Computed values

Crystal  Space group  Method  Remark  Result
Ti<sub>6</sub>SnBi intermetallic  Amm2, no. 38  r²SCAN  -  d ln M/d ln V 3.10; modulus of hydrostatic compression 109 GPa
nickel niobium sulfide (NiNb<sub>6</sub>S<sub>8</sub>)  P-3, no. 147  r²SCAN+rVV10  the magnetic order is undecided  magnetic moment 0.00 μB per atom